K2LiAgCl4 [Imma] by r2SCAN+rVV10 shifted to the HSE06 gap => refractive index na at 589 nm 1.71, refractive index at 589 nm for light polarized along b 1.72, real part of the refractive index for E ∥ c at 589 nm 1.71
Nd2ScSi2 [P4/mbm] by DFT-r2SCAN => real part of the dielectric function at 633 nm 4.2, imaginary part of the dielectric function at 633 nm 16
CaPt(PO4)2 [P-3] by DFT-r2SCAN => G 37.5 GPa, modulus of elasticity in tension 96.1 GPa, Poisson coefficient 0.28, density 5.10 g/cm^3, bulk modulus of elasticity 73.2 GPa, universal elastic anisotropy index 0.29
MoBi2S [C2/m] by r2SCAN+rVV10 => 450 nm reflectance 51 %, 550 nm reflectance 54 %, 633 nm reflectance 55 %, 650 nm reflectance 55 %
LaNb2Fe9 [R-3m] by DFT-r2SCAN => net magnetic moment μ 1.56 μB/atom
CaBSi [P-6m2], (11-20) surface, 10.6 Å film by r2SCAN+rVV10 => WF 3.47 eV
65.4SnO2-23.5Ga2O3-11.1ZnO glass (mol%) by DFT-r2SCAN (remark: a learned potential made the glass) => εs 13.374
ScAgSn2 [P4/mmm] by DFT-r2SCAN => bulk modulus B0 76 GPa
Ag(110)/cubic GaN(110), lattice match 2 by r2SCAN+rVV10 (remark: this method failed a lab check: work of separation) => interface separation energy 1.26 J/m^2
InZr3N5 [Cm] by DFT-r2SCAN => density 6.28 g/cm^3, formation energy with respect to competing phases 85 meV atom⁻¹, crystal binding energy relative to isolated atoms 6.17 eV atom⁻¹
CrCoGaC [P-3m1] by DFT-r2SCAN => maximum integrated spin magnetization within an atomic sphere 1.23 Bohr magnetons
MgNi3 [R-3m] by DFT-r2SCAN (remark: metallic, and in good metals electrons carry most of the heat) => B/G 2.13, longitudinal sound velocity vL 5.99 km/s, shear-wave speed cs 3.22 km/s, Debye sound velocity vD 3.60 km/s, Debye temperature TD 461 K, minimum lattice thermal conductivity κ_min 1.3 W/(m·K)
La3AgSiSe7 [P63] by DFT-r2SCAN => single-crystal elastic constant C11 93.6 GPa, single-crystal elastic constant C12 32.5 GPa, single-crystal elastic constant C13 39.7 GPa, single-crystal elastic constant C33 97.4 GPa, single-crystal elastic constant C44 28.2 GPa
AgCu2VSe4 [P-42m], for T = 300 K by DFT-r2SCAN => κL along a in a single 100 nm grain 2.0 W/(m·K), phonon thermal conductivity in the b direction inside one 100 nm grain 2.0 W/(m·K), c-axis κph within one 100 nm crystallite 1.3 W/(m·K)
Ti3SnO7 [P2_1/m] by DFT-r2SCAN => energy above the convex hull 36 meV atom⁻¹, crystal binding energy relative to isolated atoms 6.32 eV atom⁻¹, density 4.71 g/cm^3, DFT+SOC formation energy -2.938 eV atom⁻¹
ZrPtGe [F-43m], at 600 K by DFT-r2SCAN => phonon thermal conductivity 6.9 W/(m·K), lattice thermal conductivity κ_pure of isotopically pure material 7.0 W/(m·K), lattice thermal conductivity at a crystallite size of 100 nm 4.5 W/(m·K), phonon thermal diffusivity 3.3 mm²/s, isochoric heat capacity per unit volume 2.09 MJ/(m³ K), Cv-weighted anharmonic phonon linewidth as % of frequency 1.0